Calculated properties

CaLa₄N₄ (space group I4/m)
functional: DFT (r2SCAN)
unit cell volume (18 atoms): 369.3 Å³
volume per atom: 20.52 Å³

Ta₂VN₃ (space group P6̄m2)
functional: DFT (PBEsol)
unit-cell volume: 59.66 Å³
number of atoms in the cell: 6